Calculated properties

| Crystal | Symmetry | Method | Remark | Formation enthalpy [eV per atom] |
|---|---|---|---|---|
| In3BN2P2 | P-4m2 | HSE06 | doubtful: it includes the strain energy of another functional's geometry | 0.0 |
| BaScCuTe3 | Cmcm | r²SCAN | - | -1.4 |
| PdAuSn | F$\bar{4}$3m, cubic | LDA | - | -0.1 |
| KSr$_{2}$RuO$_{5}$ | Immm, orthorhombic | PBEsol | not the ground state | -2.0 |
| K$_{2}$Mg(CO$_{3}$)$_{2}$ | R$\bar{3}$m, rhombohedral | r²SCAN | - | -2.1 |
| BaSr$_{5}$As$_{3}$ | Cmmm, orthorhombic | r²SCAN | - | -1.0 |
| Gd$_{4}$PtSi$_{3}$ | Pm, monoclinic | r²SCAN | - | -0.9 |
| Sr$_{2}$Sn$_{2}$Te | R$\bar{3}$m, rhombohedral | r²SCAN | - | -1.2 |
| TaNb$_{3}$Se$_{8}$ | R$\bar{3}$m, rhombohedral | r2SCAN+rVV10 | - | -0.9 |
| Y$_{6}$Sb$_{3}$Te$_{2}$Se | C2/m, monoclinic | AM05 | doubtful: it includes the strain energy of another functional's geometry | -1.4 |
| RhPt$_{5}$Cu$_{4}$ | P4/mmm, tetragonal | HSE06 | - | -0.1 |
| Ta$_{2}$VGa$_{2}$ | P4/mbm, tetragonal | r²SCAN | - | -0.3 |